DFT results

Crystal; Symmetry; Method; Result
ordered Sb2Se1.5S1.5; P2/m, #10; DFT (LDA); unit cell volume (10 atoms) 242.1 Å³
Cd2Ni2Ta2O9; P-3c1, #165; PBE+U; "unit cell volume 369.0 Å³; number of formula units Z 2; volume per atom 12.30 Å³"
PoCl; C2/m, #12; optPBE-vdW; "unit cell volume 524.7 Å³; number of formula units Z 8"
Ni3Al4; C2/m, #12; DFT (PBEsol); unit cell volume (14 atoms) 172.9 Å³
ZnInGaSe4; I-4, #82; r2SCAN+rVV10; "unit cell volume 353.4 Å³; number of atoms in the cell 14"
LaMo2B2; I4/mmm, #139; PET-OMat-S (machine-learned potential); "unit cell volume 159.9 Å³; number of atoms in the cell 10"
Hf4GeC2S; P-6m2, #187; DFT (PBEsol); "unit cell volume (8 atoms) 120.1 Å³; volume per atom 15.01 Å³"
CsVF6; R-3; r2SCAN+U; unit cell volume (hexagonal axes, 24 atoms) 407.8 Å³
hcp silver; -; SevenNet-l3i5 (machine-learned potential); "unit cell volume 36.11 Å³; number of atoms in the cell 2"
NaYO2 (sodium yttrium oxide); R-3m, #166; DFT (PBEsol); "unit cell volume (hexagonal axes) 164.8 Å³; number of atoms in the cell 12"
CaMnFeGe2; I-4m2, #119; DFT (PBEsol); "unit cell volume 162.1 Å³; number of formula units Z 2"
Cu3Au-type Pt3Sn; -; PET-OMAD-S (machine-learned potential); "unit cell volume 64.17 Å³; number of formula units Z 1"
SiO2 (silica); Pna2_1, #33; MACE-MPA-0+D3(BJ) (machine-learned potential); unit cell volume (12 atoms) 174.6 Å³
Mg2LaAs2; P-3m1, #164; DFT (r2SCAN); "unit cell volume (Z = 1) 120.2 Å³; volume per atom 24.05 Å³"
CdS (cadmium sulphide); P6_3mc, #186; Stillinger-Weber (force field); unit cell volume (16 atoms) 397.3 Å³
ZrNbCN; P4/mmm, #123; vdW-DF-cx; unit cell volume (4 atoms) 46.49 Å³